Computed values

* ZnP2S6 in C2/c, As replacing S, frac. coords [0.15, 0.44, 0.58], Wyckoff symbol 8f: r²SCAN with HSE06 band edges zero-phonon line (ZPL) for electron capture at q = 0 1.56 eV, E_rel (e⁻ capture at q = 0) 0.42 eV, average phonon energy for electron capture in charge state 0 43 meV, PL band maximum ħω_max for radiative capture of a CBM electron in charge state 0 1.14 eV